Computed values

At the r²SCAN level, KH4F5 (space group I41/a, tetragonal) shows an electron mass (in the ab plane) of 0.64 m_e and an electron mass (along c) of 0.64 m_e. At the r²SCAN+rVV10 level, C20H19Br (space group Pc, monoclinic) shows an electron mass (at 14° from the normal to the bc plane) of 1.9 m_e, an electron mass (along b) of 4.4 m_e and an electron mass (at 14° from c) of 6.0 m_e. At the r²SCAN level, copper gold aluminum sulfide (CuAuAl2S4) (space group I-42m, tetragonal) shows an electron mass (in the ab plane) of 0.21 m_e and an electron mass (along c) of 0.29 m_e. According to r²SCAN+rVV10, sodium calcium lead bromide (Na2CaPbBr6) (space group R3, rhombohedral) has an electron mass (in the ab plane) of 1.1 m_e and an electron mass (along c) of 3.6 m_e. At the r²SCAN+rVV10 level, potassium niobium bromide (KNbBr6) (space group C2/c, monoclinic) shows an electron mass (at 8° from c) of 1.3 m_e, an electron mass (along b) of 2.0 m_e and an electron mass (at 8° from the normal to the bc plane) of 6.3 m_e. At the r²SCAN+U level, Sr3Cr2O8 (space group P-1) shows an electron mass (at 10° from [01−1]) of 3.3 m_e and an electron mass (at 10° from a) of 11 m_e. According to r²SCAN, Mn2RhS4 (space group P4122) has an electron mass (in the ab plane) of 1.5 m_e and an electron mass (along c) of 1.2 m_e. At the r²SCAN+rVV10 level, silver iridium chloride (AgIrCl6) (space group C2, monoclinic) shows an electron mass (along b) of 4.0 m_e and an electron mass (along a) of 4.9 m_e. At the r²SCAN+U level, lanthanum vanadium oxide (LaVO3) (space group Imma, orthorhombic) shows an electron mass (along c) of 1.9 m_e and an electron mass (along a) of 2.7 m_e. At the r²SCAN+rVV10 level, C14H12N4O3 (space group P-1, triclinic) shows an electron mass (at 2° from [1−10]) of 3.4 m_e and an electron mass (at 8° from [110]) of 22 m_e. According to r²SCAN+U, HoFeTeO6 (space group P-31c, trigonal) has an electron mass (in the ab plane) of 16 m_e. At the r²SCAN level, Rb3WO3F3 (space group R3, rhombohedral) shows an electron mass (in the ab plane) of 3.0 m_e and an electron mass (along c) of 7.1 m_e. At the r²SCAN level, CsIrPbH6 (space group P3m1) shows an electron mass (in the ab plane) of 0.71 m_e and an electron mass (along c) of 3.6 m_e. According to r²SCAN, Nd2O2Se (space group P-3m1, trigonal) has an electron mass (in the ab plane) of 0.57 m_e and an electron mass (along c) of 0.82 m_e. At the r²SCAN+rVV10 level, C12H6Br4O4S (space group C2/c) shows an electron mass (along [101]) of 1.3 m_e, an electron mass (at 23° from [10−1]) of 27 m_e and an electron mass (along b) of 48 m_e. According to r²SCAN+rVV10, AgInGeSe4 (space group I-4) has an electron mass (in the ab plane) of 0.17 m_e and an electron mass (along c) of 0.30 m_e.